## Pd4Ag4Au5 (space group I4/m)
r²SCAN results
mean atomic volume: 16.6 A^3/atom

## rhombohedral Tl3TaSe3S (space group R3m)
r2SCAN+rVV10 results
energy above the ground-state hull: 0.0 meV per atom
cohesive energy: 4.03 eV/atom
mass density: 7.38 g/cm^3
formation energy with SOC: -0.651 eV/atom

## rhombohedral Ba7Ti2Ta4O21 (space group R-3m)
r²SCAN results
electronic contribution to the dielectric constant: 4.57
ionic part of the relative permittivity: 32.9
refractive index (RI): 2.14
birefringence: 0.126
sub-bandgap reflectance: 0.131
electronic polarizability: 61.9 Å³ per formula unit

## monoclinic Cs3Ba2NpSe6 (space group C2/m)
r2SCAN+rVV10 results
n(Cs 5p) per atom summed over filled states: 6.0
occupied Cs 5p band center relative to the valence band maximum: -8.19 eV
n(Ba 5p) per atom summed over filled states: 6.0
occupied Ba 5p band center relative to the valence band maximum: -12.20 eV
n(Np 6d) per atom summed over filled states: 2.5
n(Np 5f) per atom summed over filled states: 3.9

## hexagonal Sc3Cu4Si2 (space group P-62m)
r²SCAN results
reflectivity (450 nm): 52 %
reflectivity (550 nm): 51 %
reflectivity (633 nm): 50 %
reflectivity (650 nm): 50 %

## monoclinic C6H4N2O7U (space group C2)
r2SCAN+rVV10 results
mean Bader charge on uranium atoms: 3.11 e
mean Bader charge on carbon atoms: 0.98 e
mean Bader charge on oxygen atoms: -1.15 e
mean Bader charge on nitrogen atoms: -1.28 e
mean Bader charge on hydrogen atoms: 0.40 e

## hexagonal tantalum monosulfide (space group P-6m2)
r²SCAN results
v_F (rms): 6.93 10⁵ m/s
a-axis plasma frequency: 6.28 eV
intraband plasma frequency for b-axis polarisation: 6.28 eV
c-axis plasma energy ħω_p: 8.03 eV

## Fe2B2O5 (space group P-1)
r²SCAN results
bulk modulus B_0: 130 GPa

## monoclinic Zn(NH3)2(NH2)Br (space group P2_1/c)
r2SCAN+rVV10 shifted to the HSE06 gap results
n(0): 1.64
electronic contribution to the dielectric constant: 2.70
index of refraction at 589 nm: 1.66
birefringence in the long-wavelength limit: 0.038
Δn(589 nm): 0.041
Abbe's number: 42

## orthorhombic potassium metaaluminate (space group Pbca), +1.6% biaxial strain in the (001) plane, other dimensions held
GGA-PBEsol results
ε_s: 9.3

## tetragonal SrTi2As2O (space group P4/mmm)
r²SCAN results
Fermi-level DOS projected onto Sr 4d orbitals (per eV per Sr atom): 0.064
Fermi-level DOS projected onto Ti 3d orbitals (per eV per Ti atom): 0.48
Fermi-level DOS projected onto As 4s orbitals (per eV per As atom): 0.009
Fermi-level DOS projected onto As 4p orbitals (per eV per As atom): 0.17
Fermi-level DOS projected onto O 2p orbitals (per eV per O atom): 0.024

## Ti2Pt2InSb (space group I-42d)
r²SCAN results
mean on-site force constant Φ_ii of Ti: 148 N/m
mean on-site force constant Φ_ii of Pt: 196 N/m
mean on-site force constant Φ_ii of In: 164 N/m
mean on-site force constant Φ_ii of Sb: 192 N/m

## LaMg3Ni (space group P21/m)
r²SCAN results
mean Bader atomic volume of lanthanum: 26.0 Å^3
mean Bader atomic volume of magnesium: 16.7 Å^3
mean Bader atomic volume of nickel: 37.4 Å^3

## rhombohedral Sr12RhAu6 (space group R-3)
r²SCAN results
mean atomic volume: 37.4 A^3/atom

## cubic MgNi3C (space group Pm-3m)
revPBE results
local spin moment on Ni: 0.00 μB

## monoclinic SnBS3 (space group P2_1/c), holes
r2SCAN with spin–orbit coupling results
maximum S²σ/τ at 300 K: 17 ×10¹⁰ W/(m K² s)
maximum S²σ/τ at 600 K: 24 ×10¹⁰ W/(m K² s)
maximum S²σ/τ at 900 K: 29 ×10¹⁰ W/(m K² s)